DFT results

r2SCAN meta-GGA gives MgTl₂SeSTe₂ (P1) a volume of 32.7 Å³/atom.
r2SCAN+U gives CsFe₂O₄ (P6₃22) a volume of 18.4 Å³/atom.